DFT results

When Ba2RhNbO6 (Fm-3m, no. 225) is calculated with r²SCAN, the unit-cell volume (40 atoms) is 531.1 Å³.
When MgZn4Se3Te2 (R3m, no. 160) is calculated with GGA-PBEsol, the unit cell volume (hexagonal axes) is 763.5 Å³, the number of formula units Z is 3 and the volume per atom is 25.45 Å³.
We ran PET-MAD-S 1.6+D3(BJ) (machine-learned potential) on GeTe2 (germanium ditelluride) (P41212, no. 92) and found that its unit cell volume (Z = 4) is 396.2 Å³.
We ran r²SCAN on MoRh4 (I4/mmm, no. 139) and found that its cell volume V (10 atoms) is 140.7 Å³.